DFT results

PBEsol+DMFT run on Rh2NiAl(110) surface (Fm-3m, #225), film 4.2 angstroms in thickness finished: electronic heat capacity coefficient γ = 39.396 mJ/(mol K²)
r2SCAN run on ZrMnNi (Imma, #74) finished: energy above hull = 5 meV/atom, cohesive energy = 4.84 eV/atom, states at Fermi level = 0.73 per eV per atom, unenhanced Sommerfeld coefficient = 5.16 mJ/(mol K²), density = 7.44 g/cm³
r2SCAN run on Mn5Si3-type Zr5Si3 (P6_3/mcm, #193) finished: vibrational entropy (50 K) = 12.0 J/(mol K), vibrational entropy (100 K) = 57.6 J/(mol K), vibrational entropy (200 K) = 150.4 J/(mol K), vibrational entropy (298 K) = 219.2 J/(mol K), vibrational entropy (600 K) = 351.2 J/(mol K), vibrational entropy (1000 K) = 452.0 J/(mol K)
r2SCAN run on GaTi4N2S (P-6m2) finished: energy above hull = 48 meV/atom, cohesive energy = 5.79 eV/atom, states at Fermi level = 0.52 per eV per atom, unenhanced Sommerfeld coefficient = 9.76 mJ/(mol K²), density = 5.32 g/cm³
r2SCAN run on RbLa9Ir4O24 (I4/m, #87) finished: isochoric heat capacity (50 K) = 182 J/(mol K), isochoric heat capacity (100 K) = 388 J/(mol K), isochoric heat capacity (200 K) = 650 J/(mol K), isochoric heat capacity (298 K) = 775 J/(mol K), isochoric heat capacity (600 K) = 897 J/(mol K), isochoric heat capacity (1000 K) = 927 J/(mol K)
r²SCAN+U run on CaMnRuO6 (P312, #149) finished: energy above hull = 35 meV/atom, states at Fermi level = 0.50 per eV per atom, unenhanced Sommerfeld coefficient = 10.53 mJ/(mol K²), density = 4.45 g/cm³
r2SCAN run on Ag2HgGeS4 (I-42m) finished: isochoric heat capacity (50 K) = 76.8 J/(mol K), isochoric heat capacity (100 K) = 123.2 J/(mol K), isochoric heat capacity (200 K) = 169.6 J/(mol K), isochoric heat capacity (298 K) = 184.0 J/(mol K), isochoric heat capacity (600 K) = 195.2 J/(mol K), isochoric heat capacity (1000 K) = 198.4 J/(mol K)
r2SCAN run on Gd3MgAlS7 (P6_3, #173) finished: isochoric heat capacity (50 K) = 66 J/(mol K), isochoric heat capacity (100 K) = 155 J/(mol K), isochoric heat capacity (200 K) = 241 J/(mol K), isochoric heat capacity (298 K) = 269 J/(mol K), isochoric heat capacity (600 K) = 292 J/(mol K), isochoric heat capacity (1000 K) = 296 J/(mol K)